tetragonal HfFePd6 (P4/mmm, #123), (001) in-plane biaxial strain of -0.8% by HSE12s → net magnetization 0.6 μB per atom
TiMnFePt (F-43m), +2.25% biaxial strain in the (001) plane, other dimensions held by rVV10 → net magnetization 1.2 μB per atom
tetragonal Na4IrO5 (I4, #79) by DFT-r2SCAN → net magnetization 0.0 μB per atom
orthorhombic TlBiS4 (Pcca, #54) by r²SCAN+rVV10 → net magnetization 0.0 μB per atom
monoclinic MnBrCl2 (C2/m, #12) by r²SCAN+U+rVV10 → net magnetization 0.0 μB per atom
trigonal Cu2S3 (P-3m1, #164) by DFT-r2SCAN → net magnetization 0.0 μB per atom
hexagonal ZnTe (P63mc, #186) by HSEsol → net magnetization 0.0 μB per atom
Fe2Co (Cmmm) by PBEsol+SOC → net magnetization 2.3 μB per atom
monoclinic Cu2CdSnSe3S (Cm, #8) by r²SCAN+rVV10 → net magnetization 0.0 μB per atom
monoclinic BeFeGe2O6 (C2/c, #15) by r²SCAN+U → net magnetization 0.0 μB per atom
orthorhombic MgC4N2H4Cl2 (Cmmm, #65) by DFT-r2SCAN → net magnetization 0.0 μB per atom
ZnBe31O32 (Fmm2) by DFT-r2SCAN → net magnetization 0.0 μB per atom
EuCuP2O7 (P-1) by r²SCAN+U → net magnetization 0.5 μB per atom
MnGe2I6 (P-31m) by r²SCAN+U+rVV10 → net magnetization 0.0 μB per atom
rhombohedral K4NpPu3S8 (R-3m, #166) by r²SCAN+rVV10 → net magnetization 1.2 μB per atom
Ce3B2N4 (Immm) by DFT-r2SCAN → net magnetization 0.0 μB per atom